DFT results

Compound & Symmetry & Method & Result \\
\hline
SrMn$_2$(PO$_4$)$_2$ & P-1 & r2SCAN+U & elastic constant C$_{45}$ -5.7 GPa; elastic constant C$_{46}$ -3.7 GPa; elastic constant C$_{56}$ 2.5 GPa \\
RhAu$_7$ & Fm-3m & r²SCAN & elastic constant C$_{11}$ 175 GPa; elastic constant C$_{12}$ 157 GPa; elastic constant C$_{44}$ 26.7 GPa \\
Sc$_5$RhIr$_4$ & P4/mmm & r²SCAN & elastic constant C$_{11}$ 266 GPa; elastic constant C$_{12}$ 124 GPa; elastic constant C$_{13}$ 133 GPa; elastic constant C$_{33}$ 257 GPa; elastic constant C$_{44}$ 82.0 GPa; elastic constant C$_{66}$ 83.2 GPa \\
LaPdBN & P4/nmm & r²SCAN & elastic constant C$_{11}$ 202 GPa; elastic constant C$_{12}$ 128 GPa; elastic constant C$_{13}$ 108 GPa; elastic constant C$_{33}$ 268 GPa; elastic constant C$_{44}$ 62.6 GPa; elastic constant C$_{66}$ 101 GPa \\
Ca2SnS3 & P-3m1 & r²SCAN & elastic constant C$_{11}$ 105 GPa; elastic constant C$_{12}$ 31.2 GPa; elastic constant C$_{13}$ 41.9 GPa; elastic constant C$_{33}$ 103 GPa; elastic constant C$_{44}$ 47.7 GPa; elastic constant C$_{14}$ 13.2 GPa \\
Mg2V2O7 & P-1 & r²SCAN & elastic constant C$_{45}$ 3.4 GPa; elastic constant C$_{46}$ -2.9 GPa; elastic constant C$_{56}$ 4.1 GPa \\
LaYCo2O6 & Pmc21 & r2SCAN+U & elastic constant C$_{11}$ 387 GPa; elastic constant C$_{12}$ 138 GPa; elastic constant C$_{13}$ 110 GPa; elastic constant C$_{22}$ 343 GPa; elastic constant C$_{23}$ 163 GPa; elastic constant C$_{33}$ 296 GPa \\
CaLaRhGe2 & C2/m & r²SCAN & elastic constant C$_{44}$ 45.3 GPa; elastic constant C$_{55}$ 42.3 GPa; elastic constant C$_{66}$ 21.3 GPa; elastic constant C$_{15}$ -2.8 GPa; elastic constant C$_{25}$ -10.0 GPa; elastic constant C$_{35}$ -15.6 GPa \\
HfTeSe4 & C2/m & r2SCAN+rVV10 & elastic constant C$_{46}$ -9.8 GPa \\
ScCuGa$_5$ & P4/mmm & r²SCAN & elastic constant C$_{11}$ 145 GPa; elastic constant C$_{12}$ 36.0 GPa; elastic constant C$_{13}$ 71.0 GPa; elastic constant C$_{33}$ 127 GPa; elastic constant C$_{44}$ 23.4 GPa; elastic constant C$_{66}$ 34.3 GPa \\
AuGeP & C2 & r²SCAN & elastic constant C$_{46}$ -13.2 GPa \\
Pt2IrO6 & C2/m & r2SCAN+rVV10 & elastic constant C$_{46}$ 54.8 GPa \\
NiB (nickel monoboride) & Pnma & r²SCAN & elastic constant C$_{44}$ 137 GPa; elastic constant C$_{55}$ 122 GPa; elastic constant C$_{66}$ 123 GPa \\
C13H9NO4 & P-1 & r2SCAN+rVV10 & elastic constant C$_{11}$ 29.9 GPa; elastic constant C$_{12}$ 12.2 GPa; elastic constant C$_{13}$ 12.1 GPa; elastic constant C$_{22}$ 18.3 GPa; elastic constant C$_{23}$ 6.4 GPa; elastic constant C$_{33}$ 40.5 GPa \\
MgV$_4$O$_8$ & Cm & r2SCAN+U & elastic constant C$_{44}$ 74.8 GPa; elastic constant C$_{55}$ 52.1 GPa; elastic constant C$_{66}$ 64.5 GPa; elastic constant C$_{15}$ -1.7 GPa; elastic constant C$_{25}$ 20.7 GPa; elastic constant C$_{35}$ -4.6 GPa \\
C$_{20}$H$_{18}$I$_4$N$_4$O$_2$ & P-1 & r2SCAN+rVV10 & elastic constant C$_{44}$ 7.5 GPa; elastic constant C$_{55}$ 5.9 GPa; elastic constant C$_{66}$ 2.4 GPa; elastic constant C$_{14}$ 3.3 GPa; elastic constant C$_{15}$ 3.5 GPa; elastic constant C$_{16}$ 3.3 GPa \\
Ca2AuZn3 & Cm & r²SCAN & elastic constant C$_{46}$ 8.6 GPa \\
C$_{15}$H$_{16}$N$_2$ & P-1 & r2SCAN+rVV10 & elastic constant C$_{45}$ -1.1 GPa; elastic constant C$_{46}$ 0.7 GPa; elastic constant C$_{56}$ 0.5 GPa \\
Y$_2$CuSn$_6$ & Cmmm & r²SCAN & elastic constant C$_{44}$ 40.5 GPa; elastic constant C$_{55}$ 49.2 GPa; elastic constant C$_{66}$ 44.4 GPa \\
PdTe (palladium monotelluride) & R3m & r²SCAN & elastic constant C$_{11}$ 132 GPa; elastic constant C$_{12}$ 61.5 GPa; elastic constant C$_{13}$ 67.7 GPa; elastic constant C$_{33}$ 141 GPa; elastic constant C$_{44}$ 26.1 GPa; elastic constant C$_{14}$ -2.4 GPa \\
La$_4$GaTe$_3$ & P2/c & r2SCAN+rVV10 & elastic constant C$_{11}$ 94.0 GPa; elastic constant C$_{12}$ 29.1 GPa; elastic constant C$_{13}$ 44.3 GPa; elastic constant C$_{22}$ 92.6 GPa; elastic constant C$_{23}$ 43.0 GPa; elastic constant C$_{33}$ 77.7 GPa \\
AgPt$_3$O$_6$ & Cmmm & r²SCAN & elastic constant C$_{11}$ 360 GPa; elastic constant C$_{12}$ 186 GPa; elastic constant C$_{13}$ 134 GPa; elastic constant C$_{22}$ 330 GPa; elastic constant C$_{23}$ 166 GPa; elastic constant C$_{33}$ 288 GPa \\
Ti3Ir2CuGaAl2 & Amm2 & r²SCAN & elastic constant C$_{44}$ 92.4 GPa; elastic constant C$_{55}$ 102 GPa; elastic constant C$_{66}$ 104 GPa \\
HfIrAl & Pnma & r²SCAN & elastic constant C$_{44}$ 80.3 GPa; elastic constant C$_{55}$ 8.0 GPa; elastic constant C$_{66}$ 65.3 GPa \\